DFT results

AgAl4Au4Sr2Zn in C2/m, No. 12, at a pressure of 2 GPa by DFT-PBEsol → lowest zone-centre optic mode frequency (negative when imaginary) 43.54 cm⁻¹
MgPTe3 in C2/m, No. 12, electrons in the conduction band by HSE06+SOC → Seebeck coefficient S at T = 900 K and doping concentration 1e+18 cm⁻³ -654 uV/K, Seebeck coefficient S at T = 900 K and doping concentration 1e+19 cm⁻³ -457 uV/K, Seebeck coefficient S at T = 900 K and doping concentration 1e+20 cm⁻³ -265 uV/K, Seebeck coefficient S at T = 900 K and doping concentration 1e+21 cm⁻³ -103 uV/K
LaMg5Ga2 in Immm by DFT (r2SCAN) → per-atom electron population of the occupied La(5d) states 2.4, occupied La 5d band centre relative to EF -1.64 eV, per-atom electron population of the occupied La(4f) states 0.1, occupied La 4f band centre relative to EF -1.04 eV, per-atom electron population of the occupied Ga(4s) states 1.5, occupied Ga 4s band centre relative to EF -6.40 eV
LaSbZn2 in P4/mmm, No. 123 by MACE-MPA-0 (machine-learned potential) → K0 49 GPa
calcium borohydride diammoniate in Pbcn, No. 60 by r2SCAN+rVV10 and r2SCAN → wavenumber ν̃ of the most intense IR line 2392 cm⁻¹, highest infrared intensity among the vibrational modes 551 km/mol, total intensity of the IR-active modes 5223 km/mol, highest polar LO phonon frequency 3542 cm⁻¹
MnGe(SO4)3 in R3c by hybrid DFT (HSE06) → optical permittivity ε_opt 2.58, refr. index 1.61, birefringence magnitude 0.009, optical reflectivity at photon energies below Eg 0.054, αe 18.0 Å³ per formula unit
S2Sc3Se2 in C2/m, No. 12 by DFT (r2SCAN) → Sc-3d N(EF) per eV per Sc atom 0.71, Se-4p N(EF) per eV per Se atom 0.050, S-3p N(EF) per eV per S atom 0.054
lithium manganese sulfate in P21/c, No. 14 by r2SCAN+U → shear modulus of elasticity 26.2 GPa, elastic modulus 66.6 GPa, ν 0.27, crystal density 2.75 g/cc, B 47.5 GPa, universal anisotropic index 0.37
AlB4N5 in I-4m2 by DFT-PBEsol → θD from elastic constants 1527 K
In2AlNAs2 in I-4m2 by PET-OMAD-S (machine-learned potential) → Voigt–Reuss–Hill shear modulus 36.21 GPa, VRH-averaged elastic modulus E 93.96 GPa, second-order elastic constant C11 140.3 GPa, second-order elastic constant C12 35.52 GPa, second-order elastic constant C13 59.55 GPa, second-order elastic constant C33 106.3 GPa
Cs2O12TeW3 in P63, No. 173 by revPBE → polycrystalline shear modulus G 17.1 GPa, tensile modulus (isotropic) 44.4 GPa, Poisson's ratio (polycrystalline average) 0.295, second-order elastic constant C11 111 GPa, second-order elastic constant C12 49.8 GPa, second-order elastic constant C13 16.9 GPa
fcc copper by vdW-DF2 → second-order elastic constant C33 126 GPa, second-order elastic constant C44 48.3 GPa, second-order elastic constant C66 48.3 GPa; vs measured: C44 = 75 GPa (single crystal, 300 K), C66 = 75.2 GPa (single crystal)